WMoSe4 (P-3m1) | GFN1-xTB (tight binding) | conventional cell volume: 231.9 Å³ | number of formula units Z: 2 | volume per atom: 19.32 Å³
Tl₂O (R3̄m) | r2SCAN+rVV10 | conventional cell volume (hexagonal axes): 203.3 Å³ | number of formula units Z: 3